DFT results

SnCu2SeS2 (C2/m, monoclinic) was studied in PBEsol+DMFT, where its Sommerfeld constant equals 8.166 mJ/(mol K²).
Mg2Pt6B (P4/mmm, tetragonal) was studied in r²SCAN, where its E_hull equals 89 meV/atom, its energy of cohesion equals 5.47 eV per atom, its total DOS at the Fermi energy equals 0.45 per eV per atom, its bare Sommerfeld coefficient equals 9.63 mJ/(mol K²), its calculated density equals 15.33 g/cm3 and its formation energy with SOC equals -0.576 eV per atom.
NbV2B6 (P6/mmm, hexagonal) was studied in PBEsol+DMFT, where its Sommerfeld constant equals 12.276 mJ/(mol K²).
La5RuPb3 (P63/mcm, hexagonal) was studied in r²SCAN, where its E_hull equals 52 meV/atom, its energy of cohesion equals 4.50 eV per atom, its total DOS at the Fermi energy equals 0.79 per eV per atom, its bare Sommerfeld coefficient equals 16.83 mJ/(mol K²), its calculated density equals 8.03 g/cm3 and its formation energy with SOC equals -0.700 eV per atom.
Within r²SCAN, Y3RhPt2In3 (P-62m) is found to have an E_hull of 0.0 meV/atom, an energy of cohesion of 5.08 eV per atom, a total DOS at the Fermi energy of 0.80 per eV per atom, a bare Sommerfeld coefficient of 17.01 mJ/(mol K²), a calculated density of 9.48 g/cm3 and a formation energy with SOC of -1.037 eV per atom.
Within r²SCAN, SnSi3 (P-6m2) is found to have a standard entropy at 298.15 K of 98.44 J/(mol K).
Sn8Sb4Te3 (C2/m) was studied in r²SCAN+rVV10, where its E_hull equals 95 meV/atom, its energy of cohesion equals 3.12 eV per atom, its total DOS at the Fermi energy equals 0.46 per eV per atom, its bare Sommerfeld coefficient equals 16.1 mJ/(mol K²), its calculated density equals 6.43 g/cm3 and its formation energy with SOC equals -0.020 eV per atom.
CrFeB8 (Pmn21, orthorhombic) (at 8 GPa) was studied in PBEsol+DMFT, where its Sommerfeld constant equals 4.49 mJ/(mol K²).
Within r²SCAN, harmonic, at constant volume, Ti5Si2N3 (R-3m, rhombohedral) (element: Si) is found to have a harmonic heat capacity C_V at 298 K (r2SCAN) of 193 J/(mol K).
Ni4ZnAl (C2/m) was studied in r²SCAN, where its E_hull equals 105 meV/atom, its energy of cohesion equals 4.21 eV per atom, its total DOS at the Fermi energy equals 0.64 per eV per atom, its bare Sommerfeld coefficient equals 9.12 mJ/(mol K²) and its calculated density equals 8.06 g/cm3.
Within r²SCAN+rVV10, Y5SbS5 (C2/m, monoclinic) is found to have an E_hull of 83 meV/atom, an energy of cohesion of 5.77 eV per atom, a total DOS at the Fermi energy of 0.28 per eV per atom, a bare Sommerfeld coefficient of 7.3 mJ/(mol K²), a calculated density of 4.47 g/cm3 and a formation energy with SOC of -2.139 eV per atom.
ScIrNiGe2 (I-4m2) was studied in PBEsol+DMFT, where its Sommerfeld constant equals 9.835 mJ/(mol K²).